r2SCAN+rVV10 predicts that Na2NbBr6 [R-3] has an energy above hull (E_hull) of 50 meV/atom, a cohesive energy per atom of 3.33 eV per atom and a density of 3.90 g cm⁻³.

r2SCAN+U gives LaFeF6 [Fm-3m] an energy above hull (E_hull) of 99 meV/atom and a density of 3.29 g cm⁻³.

r2SCAN+rVV10 gives Rb2Ca(SeO3)2 [R-3m] an energy above hull (E_hull) of 74 meV/atom, a cohesive energy per atom of 4.19 eV per atom and a density of 3.10 g cm⁻³.

DFT (r2SCAN) predicts that Sr4Rh2ZrO9 [P321] has an energy above hull (E_hull) of 0.0 meV/atom, a cohesive energy per atom of 5.69 eV per atom and a density of 5.94 g cm⁻³.

DFT (r2SCAN) predicts that Ca3Ge(SO4)2(OH)6·3H2O [P63/mmc] has an energy above hull (E_hull) of 0.0 meV/atom, a cohesive energy per atom of 4.38 eV per atom and a density of 2.66 g cm⁻³. In the lab, Ca3Ge(SO4)2(OH)6(H2O)3 (schaurteite) shows a density of 2.65 g/cm³.

DFT (r2SCAN) gives CaBeTeO5 [C2/c] an energy above hull (E_hull) of 15 meV/atom, a cohesive energy per atom of 5.00 eV per atom, a density of 4.70 g cm⁻³ and a formation energy per atom including spin-orbit coupling of -2.195 eV per atom.

DFT (r2SCAN) gives Ag2Ti4O9 [C2/m] an energy above hull (E_hull) of 20 meV/atom, a cohesive energy per atom of 6.01 eV per atom and a density of 4.92 g cm⁻³.

DFT (r2SCAN) predicts that Li4CeSc3Se8 [R-3m] has an energy above hull (E_hull) of 24 meV/atom, a cohesive energy per atom of 4.49 eV per atom and a density of 4.44 g cm⁻³.

r2SCAN+rVV10 predicts that gamma′-GaSe has an energy above hull (E_hull) of 0.0 meV/atom, a cohesive energy per atom of 3.54 eV per atom and a density of 5.02 g cm⁻³. Experiment gives GaSe (hexagonal) a density of 5.03 g/cm³ (300 K).

r2SCAN+U predicts that Na2LiTiF6 [P21/c] has an energy above hull (E_hull) of 4 meV/atom and a density of 3.14 g cm⁻³.

DFT (r2SCAN) gives Mg3MnS4 [P2/c] an energy above hull (E_hull) of 19 meV/atom, a cohesive energy per atom of 4.04 eV per atom and a density of 3.02 g cm⁻³.

r2SCAN+rVV10 predicts that TiTeSe4 [C2/m] has an energy above hull (E_hull) of 32 meV/atom, a cohesive energy per atom of 3.66 eV per atom, a density of 5.31 g cm⁻³ and a formation energy per atom including spin-orbit coupling of -0.620 eV per atom.